Within r²SCAN+U shifted to the HSE06 gap, orthorhombic perovskite ScVO₃ is found to have a theoretical onset above band gap of 0.05 eV, an onset of direct absorption at 10 per μm of 2.78 eV, a direct absorption at 589 nm of 0.00 per μm and an efficiency of an ideal solar cell 0.5 μm thick by direct absorption of 7.6 %.
Within r²SCAN+rVV10, Fr₂NpBr₆ in Fm3̄m is found to have a sizes of spin moments (with spin-orbit coupling, Np) of 2.82 μB.
TiV₇ in R3̄m was studied in DFT-PBEsol, where its magnetic moment equals 0.00 μB/atom.
Within DFT (r2SCAN), BaZn₃ in P6₃/mmc is found to have a mean Bader basin volume (Ba) of 31.3 Å³ and a mean Bader basin volume (Zn) of 23.8 Å³.
A (001) slab of YCu₉Sn₂ in P4/mbm was studied in RPBE, where its adsorption energy of O by RPBE equals -0.14 eV, its adsorption energy of CO by RPBE equals -0.90 eV and its adsorption energy of O less that of CO by RPBE equals 0.76 eV.
Te_Sb in half-Heusler ScPtSb was studied in r²SCAN with HSE06 band edges (remark: further charges may be stable), where its transition level above valence band (+1/0) equals 0.90 eV and its transition level below conduction band (+1/0) equals 0.04 eV.
Cs2Cu2PaS4 in C2/m was studied in r²SCAN+rVV10, where its theoretical least direct gap equals 0.18 eV and its theoretical band gap with spin-orbit coupling equals 0.10 eV.
O vacancy in Sc4In2O9 in P-3c1 (site 6f at 0.31 0 0.25, in the growth that favours it most) was studied in r²SCAN with HSE06 band edges, where its formation energy with Fermi level in mid gap equals 1.79 eV.